{"compound": "K2MgBeAs2", "space_group": "Ibam, #72", "method": "r2SCAN meta-GGA", "minimum beryllium–arsenic bond distance d_min [Å]": 2.44, "minimum magnesium–arsenic bond distance d_min [Å]": 2.66, "minimum potassium–arsenic bond distance d_min [Å]": 3.18}
{"compound": "Rb2AgCdF6", "space_group": "I4/mmm", "method": "r2SCAN meta-GGA", "energy offset ΔE to the next same-spin valence band [eV]": 0.09}
{"compound": "Rb3Pr3P4S16", "space_group": "P-1", "system": "Rb on Pr's site, site 2i at 0.26 0.72 0.26, in the growth that favours it most", "method": "r2SCAN+rVV10 with HSE06 band edges", "formation energy E_f of the defect with charge 0 for a Fermi level at the top of the valence band [eV]": 2.31, "formation energy E_f of the defect with charge -1 for a Fermi level at the top of the valence band [eV]": 2.62, "formation energy E_f of the defect with charge -2 for a Fermi level at the top of the valence band [eV]": 3.89}
{"compound": "NiAsP", "space_group": "Pmn21", "method": "r2SCAN meta-GGA", "CIELAB lightness L*": 80, "CIELAB a*": 0.00, "b*": 0.00, "CIELAB chroma": 0.00}
{"compound": "FeCo2Pb", "space_group": "Fm-3m", "system": "on the lattice of FeCo2Ge", "method": "r2SCAN+rVV10", "electronic density of states near the Fermi level (within about 0.2 eV) [states/eV per atom]": 0.647, "avg. Fermi velocity v_F [10⁵ m/s]": 3.178, "spin polarisation in the vicinity of the Fermi level [%]": -59.58, "max. atomic spin moment m_s [μB]": 3.072}
{"compound": "SrCa2Sb2", "space_group": "P-3m1, #164", "method": "r2SCAN+rVV10", "m*_DOS (electrons) [m_e]": 1.5, "effective density of states at the conduction band edge at 300 K [cm⁻³]": 4.5e+19, "energy difference between the first and second conduction bands [eV]": 0.80, "m_h [m_e]": 0.65, "hole DOS effective mass [m_e]": 0.94, "N_V (300 K) [cm⁻³]": 2.3e+19}
{"compound": "CoGeOSe", "space_group": "Pca21", "method": "r2SCAN meta-GGA", "net magnetic moment μ [μB per atom]": 0.00}
{"compound": "Ag2MnF6", "space_group": "P4_2/mnm, #136", "method": "r2SCAN+U", "per-atom electron population of the occupied Ag(4d) states": 9.9, "occupied Ag 4d band centre relative to the VBM [eV]": -0.78, "per-atom electron population of the occupied Mn(3d) states": 4.6, "occupied Mn 3d band centre relative to the VBM [eV]": -5.03, "per-atom electron population of the occupied F(2p) states": 5.6, "occupied F 2p band centre relative to the VBM [eV]": -4.16}
{"compound": "Na6Fe2(CO3)4(SO4)", "space_group": "Fddd, #70", "method": "r2SCAN+U shifted to the HSE06 gap", "threshold energy for direct absorption of 1 per micrometer [eV]": 5.14, "calculated absorption onset relative to the band gap [eV]": 1.01, "threshold energy for direct absorption of 10 per micrometer [eV]": 6.81, "α_direct at λ = 589 nm [per μm]": 0.00, "maximum theoretical PV efficiency for a 0.5-micrometer-thick absorber (direct absorption only) [%]": 0.0}
{"compound": "C11H14BrNO3S", "space_group": "P-1, #2", "method": "r2SCAN+rVV10", "modulus of elasticity in shear [GPa]": 4.9, "Young modulus [GPa]": 12.9, "Poisson's ratio σ": 0.31, "density [g/cc]": 1.73, "bulk modulus (K) [GPa]": 11.0, "elastic anisotropy (universal index)": 2.5}
{"compound": "Sc4CoAg", "space_group": "F-43m, #216", "method": "r2SCAN meta-GGA", "net magnetic moment μ [μB per atom]": 0.03}
{"compound": "Ba3Ga4Ge2", "space_group": "C2/m, #12", "method": "r2SCAN meta-GGA", "resistivity × MFP, worst axis [×10⁻¹⁶ Ω m²]": 63.6}
{"compound": "Ti4N5", "space_group": "I4/m", "system": "(001) surface, ending in Ti4N5 over Ti4N5", "method": "r2SCAN meta-GGA", "surface energy σ [J m⁻²]": 1.28}
{"compound": "Cu3MnCr8Se16", "space_group": "R3m", "method": "r2SCAN meta-GGA", "compression modulus [GPa]": 78}
{"compound": "cubic Y2O3", "space_group": "Ia-3", "system": "Ca on Y's site next to Ca on Y's site", "method": "HSE06 hybrid DFT", "(0/2−) transition level above the valence band [eV]": 1.13, "(0/2−) transition level below the conduction band [eV]": 4.53}
{"compound": "Hf2Pd3P3", "space_group": "Pnma", "method": "DFT (PBEsol)", "wavenumber of the lowest optical phonon at the Γ point [1/cm]": 37, "maximum phonon frequency ω_max at the Gamma point (no NAC) [1/cm]": 435, "phonon ω_rms [1/cm]": 215.1}
{"compound": "Sc3SeS2", "space_group": "P-3m1, #164", "method": "r2SCAN meta-GGA", "density [g/cc]": 4.14, "energy above the lowest-energy combination of other phases [meV atom⁻¹]": 46, "DOS at the Fermi level [per eV per atom]": 0.53}
{"compound": "HfZr3O8", "space_group": "P1, #1", "system": "N_{O} center, Wyckoff position 1a (0.34, 0.36, 0.4)", "method": "HSE06 hybrid DFT", "remark": "further charges may be stable", "emission FWHM at 300 K for electron capture in charge state 0 [eV]": 0.68}
{"compound": "CaCd2Zn2Te5", "space_group": "R3m, #160", "method": "r2SCAN meta-GGA", "lowest ω_opt(Γ) (< 0 if imaginary) [1/cm]": 11.70}
{"compound": "Mn4Si5O15", "space_group": "P-1, #2", "method": "r2SCAN+U", "per-atom electron population of the occupied Mn(3d) states": 5.0, "occupied Mn 3d band centre relative to the VBM [eV]": -3.07, "per-atom electron population of the occupied Si(3p) states": 0.9, "occupied Si 3p band centre relative to the VBM [eV]": -5.72, "per-atom electron population of the occupied O(2p) states": 5.2, "occupied O 2p band centre relative to the VBM [eV]": -4.05}
{"compound": "GaAlB2As4", "space_group": "Amm2, #38", "method": "DFT-LDA", "compression modulus [GPa]": 102}
{"compound": "InP3O9", "space_group": "Cc, #9", "method": "r2SCAN+rVV10", "modulus of elasticity in shear [GPa]": 36, "Young modulus [GPa]": 87}
{"compound": "KHgAs", "space_group": "P6_3/mmc, #194", "system": "electron carriers", "method": "r2SCAN + spin-orbit coupling", "remark": "The undoped crystal's own electrons and holes change the coefficient by 10 μV/K or more up to 10¹⁹ per cm³ at 300 K, up to 10¹⁹ at 600 K and up to 10²⁰ at 900 K, and the second set's often at heavier doping and lower temperature too. Those values hang on the gap, and on giving electrons and holes the same relaxation time. r2SCAN usually makes a gap too narrow", "Seebeck coefficient at 600 K and a carrier concentration of 1e+18 cm⁻³ [μV/K]": -81, "Seebeck coefficient at 600 K and a carrier concentration of 1e+19 cm⁻³ [μV/K]": -95, "Seebeck coefficient at 600 K and a carrier concentration of 1e+20 cm⁻³ [μV/K]": -91}
{"compound": "CsIF6", "space_group": "R-3m, #166", "method": "TASK", "calculated minimum direct band gap [eV]": 5.175}